Computed values

Formula  Symmetry  Method  Result
triclinic CsAs₂Se₄  P1̄, No. 2  r2SCAN+rVV10  cesium 5p occupation number per atom 6.0; centroid of the occupied Cs 5p PDOS (E_VBM = 0) -8.16 eV; arsenic 4s occupation number per atom 1.9; centroid of the occupied As 4s PDOS (E_VBM = 0) -10.26 eV; arsenic 4p occupation number per atom 2.8; selenium 4p occupation number per atom 4.4
orthorhombic Sc₃Sn₅  Fddd, No. 70  r2SCAN meta-GGA  scandium 3d occupation number per atom 1.9; Sc 3d-band center vs. EF (occupied states) -1.72 eV; tin 5s occupation number per atom 1.4; Sn 5s-band center vs. EF (occupied states) -7.67 eV; tin 5p occupation number per atom 2.9; Sn 5p-band center vs. EF (occupied states) -3.15 eV
monoclinic Cs₂Ce₂SnS₆  C2/m, No. 12  r2SCAN+rVV10  cesium 5p occupation number per atom 6.0; centroid of the occupied Cs 5p PDOS (E_VBM = 0) -8.55 eV; cerium 5d occupation number per atom 2.1; cerium 4f occupation number per atom 1.0; centroid of the occupied Ce 4f PDOS (E_VBM = 0) -1.39 eV; tin 5s occupation number per atom 1.8
monoclinic C₉H₁₆BNS  Cc, No. 9  r2SCAN+rVV10  nitrogen 2p occupation number per atom 2.9; centroid of the occupied N 2p PDOS (E_VBM = 0) -6.17 eV; sulfur 3p occupation number per atom 4.2; centroid of the occupied S 3p PDOS (E_VBM = 0) -2.22 eV
tetragonal TlBiPa₂O₈  I4̄, No. 82  r2SCAN meta-GGA  thallium 6s occupation number per atom 0.8; centroid of the occupied Tl 6s PDOS (E_VBM = 0) -6.07 eV; thallium 6p occupation number per atom 0.7; centroid of the occupied Tl 6p PDOS (E_VBM = 0) -3.81 eV; bismuth 6s occupation number per atom 1.8; centroid of the occupied Bi 6s PDOS (E_VBM = 0) -7.88 eV
monoclinic BiBO₃  P2₁/c, No. 14  r2SCAN meta-GGA  oxygen 2p occupation number per atom 5.0; centroid of the occupied O 2p PDOS (E_VBM = 0) -3.41 eV
hexagonal RhIr₂Zn₃Ga₃  P6̄2m, No. 189  r2SCAN meta-GGA  rhodium 4d occupation number per atom 8.5; Rh 4d-band center vs. EF (occupied states) -2.92 eV; iridium 5d occupation number per atom 8.3; Ir 5d-band center vs. EF (occupied states) -2.73 eV; zinc 3d occupation number per atom 9.9; Zn 3d-band center vs. EF (occupied states) -7.46 eV
orthorhombic Sc₃IrGa₅  Amm2, No. 38  r2SCAN meta-GGA  gallium 4p occupation number per atom 2.4; Ga 4p-band center vs. EF (occupied states) -3.28 eV
orthorhombic La₃Ni₄Sn₄  Immm, No. 71  r2SCAN meta-GGA  tin 5s occupation number per atom 1.4; Sn 5s-band center vs. EF (occupied states) -7.59 eV; tin 5p occupation number per atom 3.0; Sn 5p-band center vs. EF (occupied states) -2.42 eV
cubic TiCoPtZn  F4̄3m, No. 216  r2SCAN meta-GGA  zinc 3d occupation number per atom 10; Zn 3d-band center vs. EF (occupied states) -7.34 eV
hexagonal Ba₂Ag₃Sn₆  P6̄2m, No. 189  r2SCAN meta-GGA  barium 5p occupation number per atom 6.0; Ba 5p-band center vs. EF (occupied states) -14.10 eV; silver 4d occupation number per atom 9.8; Ag 4d-band center vs. EF (occupied states) -5.37 eV; tin 5s occupation number per atom 1.6; Sn 5s-band center vs. EF (occupied states) -7.22 eV
cubic Nb₆AuIn  Pm3̄, No. 200  r2SCAN meta-GGA  niobium 4d occupation number per atom 4.3; Nb 4d-band center vs. EF (occupied states) -1.89 eV; gold 5d occupation number per atom 9.4; Au 5d-band center vs. EF (occupied states) -5.65 eV; indium 5s occupation number per atom 1.0; In 5s-band center vs. EF (occupied states) -6.71 eV